crystal & symmetry & functional & result \\
\hline
Rh6Sb3SiSr & P-6m2 & r2SCAN & DOS at EF with SOC 0.37 per eV per atom \\
FeP8W & P-31c & r2SCAN & DOS at EF with SOC 0.16 per eV per atom; atomization energy per atom with SOC 4.18 eV per atom \\